Simulation summary

crystal & symmetry & system & theory & remark & result & measured \\
\hline
Ni$_5$Ag$_3$ & No. 69 & uniaxially strained by -2.4% along [100] & PET-OMat-S (machine-learned potential) & - & cell volume per atom 13 A^3/atom & - \\
KYGeS4 & P21 & at 600 K & r²SCAN+rVV10 & - & phonon frequency below which 50% of the heat is carried 37 1/cm; phonon frequency below which 90% of the heat is carried 155 1/cm & - \\
PdSi/GaAs (100) interface & - & - & r²SCAN with HSE06 band edges & this method failed a lab check: a barrier's change between two contacts on one III–V crystal; this method failed a lab check: a barrier's change between two nitrides or other such compounds on Si or Ge & Schottky barrier height for electrons 0.73 eV; Schottky barrier height for holes 0.49 eV & - \\
IrZn$_2$ & No. 123 & - & DFT-r2SCAN & - & minimum iridium–zinc bond distance d$_{min}$ 2.54 angstrom & - \\
Ca$_2$MgSb$_2$ (010) surface & No. 36 & top layer Ca, then Sb & r²SCAN+rVV10 & - & isotropic surface stress f (tensile positive) -0.4 N/m & - \\
C8H20Br4N2Pb & P21/c & - & r²SCAN+rVV10 & - & single-crystal elastic constant C11 21.0 GPa; single-crystal elastic constant C12 10.0 GPa; single-crystal elastic constant C13 9.9 GPa; single-crystal elastic constant C22 22.7 GPa; single-crystal elastic constant C23 12.4 GPa; single-crystal elastic constant C33 25.5 GPa & - \\
rhombohedral AgInO$_2$ (11$\bar{2}$0) covered by hexagonal WS$_2$ (0001) & - & - & r²SCAN+rVV10 with HSE06 band edges & - & valence band offset of WS$_2$ with respect to AgInO$_2$ 0.10 eV; conduction band offset of WS$_2$ with respect to AgInO$_2$ -0.02 eV & - \\
Hf & Cmcm & - & DFT-r2SCAN & metallic, and in good metals electrons carry most of the heat & B/G 1.92; P-wave velocity V$_P$ 3.71 km/s; transverse speed of sound 2.06 km/s; mean acoustic wave velocity 2.29 km/s; T$_{Debye}$ 243 K; glass limit of κ$_{lat}$ 0.55 W/m·K & Hf (P63/mmc): longitudinal speed of sound 3671 m/s; Hf (hcp, P63/mmc): transverse speed of sound 2000 m/s; Hf (phase not stated): Debye temperature 252 K (low-temperature limit, approximate) \\
alpha-quartz SiO$_2$ & No. 154 & nearest-neighbor Mg$_{Si}$–Sn$_{Si}$ pair & DFT-HSE06 & - & magnetic moment (q = -1) 1 μ_B; magnetic moment (q = -2) 0 μ_B & - \\
Pb$_5$Cu(SeO$_3$)$_4$Cl$_4$ & No. 15 & - & DFT-r2SCAN & - & net magnetization 0.0 μB/atom & - \\
Rh (111) deposited on antifluorite-type Li$_2$O (111) & - & - & r²SCAN+rVV10 & this method failed a lab check: a work of adhesion's change between two substrates & W$_{sep}$ 0.770 J/m2; adhesion work (no more than twice the surface energy of the metal) 0.768 J/m2; equilibrium wetting angle θ$_{eq}$ 135 deg & - \\
CrSi2-type VGe$_2$ & - & - & DFT-r2SCAN & - & shear modulus 114 GPa; E 271 GPa; Poisson's ratio (μ) 0.19; ρ 7.52 g/cm³; bulk modulus −V(∂P/∂V) 144 GPa; universal anisotropy index A^U 0.03 & - \\
Mg$_4$Mn$_4$Si$_3$Ge & No. 107 & uniaxially strained by +0.5% along [110] & DFT-PBEsol & not the ground state; without LO-TO splitting & highest optical phonon frequency at Γ 377 1/cm & - \\
HgP$_2$ (100) surface & No. 33 & 19.6-Å-thick slab & HISS & - & computed minimum direct energy gap 2.384 eV & - \\
Nb$_4$Ga$_2$BC & No. 162 & - & DFT-r2SCAN & - & density of states within about 0.4 eV of the Fermi energy 0.359 states/eV per atom & - \\
Ba$_6$Mg$_5$Ag & No. 65 & - & DFT-r2SCAN & - & electronic density of states at the Fermi level N(E$_F$) 0.81 per eV per atom & - \\
LiCeTiO$_4$ & No. 129 & - & r²SCAN+U & - & ab-plane effective electron mass 0.67 m0 & - \\
NdPt$_2$ (111) surface & No. 227 & top layer half a layer of Nd, then 3 Pt & DFT-r2SCAN & - & vacuum work function 2.8 eV & - \\
Ag$_2$CdGeS$_4$ (210) surface & No. 33 & top layer Ag, then AgS, from the bulk band edges & DFT-r2SCAN & - & surface electron affinity χ 4.5 eV & - \\
L12 CrPt$_3$ & - & biaxial ε$_∥$ = -0.75%, (001) plane & PBEsol+DMFT & - & largest persistent d-electron local moment in the paramagnet 3.478 μ_B; largest instantaneous d-electron local moment 3.732 μ_B & - \\
Rb$_2$RhF$_6$ & No. 164 & - & DFT-r2SCAN & - & average on-site harmonic force constant for rubidium 36 N/m; average on-site harmonic force constant for rhodium 757 N/m; average on-site harmonic force constant for fluorine 115 N/m & - \\
OsW$_{23}$N$_{48}$ & No. 21 & - & DFT-HSE06 & - & computed band gap 0.6 eV & - \\
Cd$_4$Se$_3$S & No. 31 & - & HSEsol & - & formation energy from the elements -0.7 eV per atom & - \\
KCeVS$_4$ & No. 11 & - & r²SCAN+rVV10 & - & size of the V NMR quadrupolar coupling C$_Q$ 3.78 MHz; highest V NQR frequency 0.768 MHz & - \\